First-principles data

formula & space group & case & theory & result \\
\hline
AlScN$_{2}$ & Pmc2$_{1}$ & Fe incorporated on the Sc sublattice & r²SCAN with HSE06 band edges & emission FWHM at 300 K for hole capture in charge state -1 0.51 eV \\
Cu2InAlSe4 & I-42m & Sn on In's site & r²SCAN with HSE06 band edges & emission FWHM at 300 K for hole capture in charge state 0 0.28 eV \\